Compound, Space group, Functional, Result
orthorhombic CsC2N3, "Imm2, no. 44", r2SCAN meta-GGA, unit cell volume 294.0 Å³; number of atoms in the cell 12; volume per atom 24.50 Å³
monoclinic K3NaAm2O6, "C2/c, no. 15", r2SCAN meta-GGA, unit cell volume 778.1 Å³; number of atoms in the cell 48